Calculated properties

1. Cd4S2SeTe in I-42m: Stillinger-Weber (force field) unit cell volume 442.7 Å³, number of atoms in the cell 16